Computed values

compound; space group; system; theory; mean linear thermal expansion from 300 K to 800 K in dynamics under a universal potential [10⁻⁶/K]
Gd12Ru2Cu3Ag2; Imm2, No. 44; temperature: 800; PET-OMat; 13.9